Calculated properties

compound; symmetry; theory; result
orthorhombic Ag1 La1 Sn1 Te3; Cmcm; r2SCAN+rVV10 shifted to the HSE06 gap; "na(589 nm) 5.54; real part of the refractive index for E ∥ b at 589 nm 4.83; refractive index nc at 589 nm 4.36"
Ba3Al(BO3)3; R-3; r2SCAN shifted to the HSE06 gap; "refractive index at 589 nm (E ⊥ c) 1.78; refractive index nc at 589 nm 1.77"
monoclinic Cl5 Fe1 Pd1; C2/c; r2SCAN+U+rVV10 shifted to the HSE06 gap; "real part of the refractive index for E ∥ b at 589 nm 2.10; principal refractive index at 589 nm (16° from a) 2.32; principal index of refraction at λ = 589 nm with vibration direction 10° from c 2.66"
monoclinic Cd2 K2 O1 Se2; C2/m; r2SCAN+rVV10 shifted to the HSE06 gap; "principal refractive index at 589 nm (23° from a) 2.28; principal index of refraction at λ = 589 nm with vibration direction 54° from c 2.32; real part of the refractive index for E ∥ b at 589 nm 2.42"
triclinic C22H16Ag4N14O12; P-1; r2SCAN+rVV10 shifted to the HSE06 gap; "principal refractive index at 589 nm (37° from a) 1.65; index of refraction at 589 nm almost perpendicular to the ab-plane 1.96; refractive index for 589 nm light polarised at an angle of 18° to the b-axis 2.02"
Sm2SiAt2; R-3m; r2SCAN+rVV10 shifted to the HSE06 gap; "refractive index at 589 nm (E ⊥ c) 1.78; refractive index nc at 589 nm 3.24"
tetragonal As1 H1 Mg1 Sr1; P4/nmm; r2SCAN shifted to the HSE06 gap; "refractive index at 589 nm (E ⊥ c) 2.84; refractive index nc at 589 nm 2.97"
monoclinic Dy2 Rb3 S6 Sm1; C2/m; r2SCAN+rVV10 shifted to the HSE06 gap; "index of refraction at 589 nm for light polarized perpendicular to the ab-plane 2.18; real part of the refractive index for E ∥ b at 589 nm 2.29; na(589 nm) 2.29"
monoclinic K1 La5 O13 V2; C2/m; r2SCAN shifted to the HSE06 gap; "real part of the refractive index for E ∥ b at 589 nm 2.00; refractive index at 589 nm normal to the bc plane 2.01; refractive index nc at 589 nm 2.03"
orthorhombic H6 Pt1 Ra2; Cmce; r2SCAN shifted to the HSE06 gap; "na(589 nm) 2.19; real part of the refractive index for E ∥ b at 589 nm 2.49; refractive index nc at 589 nm 2.49"
Rb3VO3Se; P21/m; r2SCAN shifted to the HSE06 gap; "principal index of refraction at λ = 589 nm with vibration direction 49° from c 1.85; real part of the refractive index for E ∥ b at 589 nm 1.85; principal refractive index at 589 nm (36° from a) 1.98"
monoclinic Cl5 Co1 Pb1 Tl1; C2/c; r2SCAN+U+rVV10 shifted to the HSE06 gap; "index of refraction at 589 nm almost perpendicular to the ab-plane 1.91; principal refractive index at 589 nm (3° from a) 1.93; real part of the refractive index for E ∥ b at 589 nm 1.97"
monoclinic Ga10 Ge1 O20 Sr3; C2/m; r2SCAN shifted to the HSE06 gap; "na(589 nm) 1.78; real part of the refractive index for E ∥ b at 589 nm 1.80; index of refraction at 589 nm for light polarized perpendicular to the ab-plane 1.81"
tetragonal Ag2 Cd1 O4; I4_1/amd; r2SCAN shifted to the HSE06 gap; "refractive index at 589 nm (E ⊥ c) 3.08; refractive index nc at 589 nm 2.19"
orthorhombic Cs1 Na1 Se3 V1; Cmcm; r2SCAN+rVV10 shifted to the HSE06 gap; "na(589 nm) 2.58; real part of the refractive index for E ∥ b at 589 nm 3.06; refractive index nc at 589 nm 2.56"
monoclinic Cl3 I4 Te1 V3; Cm; r2SCAN+U+rVV10 shifted to the HSE06 gap; "real part of the refractive index for E ∥ b at 589 nm 2.25; refractive index (589 nm, nearly ⊥ bc plane) 2.16; principal index of refraction at λ = 589 nm with vibration direction 10° from c 2.35"